According to r2SCAN meta-GGA, BaRh5P2 in Immm has a unit cell volume of 262.2 Å³ and a number of formula units Z of 2.

At the r2SCAN meta-GGA level, ZnCoMn2 in P4/mmm, no. 123 shows a cell volume V of 104.0 Å³ and a number of atoms in the cell of 8.

At the r2SCAN meta-GGA level, CoGaLa2O6 in R-3, no. 148 shows a cell volume (hexagonal axes, Z = 3) of 340.4 Å³.

According to r²SCAN+rVV10, KInTe2 in I4/mcm has a volume of the unit cell of 542.4 Å³ and a number of atoms in the cell of 16.

According to DFT (PBE), rock-salt titanium monocarbide in Fm-3m, no. 225 has a cell volume (Z = 4) of 81.39 Å³ and a volume per atom of 10.17 Å³.

At the DFT (PBE) level, In2Ag2Ni2La5 in Pbam, no. 55 shows a conventional cell volume (Z = 2) of 572.2 Å³.

At the HSE06 hybrid DFT level, SnPd2CaSi in I4mm, no. 107 shows a unit cell volume (10 atoms) of 199.9 Å³.

At the GFN1-xTB (tight binding) level, GeSi3 in P-4m2, no. 115 shows a unit cell volume of 90.22 Å³, a number of formula units Z of 1 and a volume per atom of 22.55 Å³.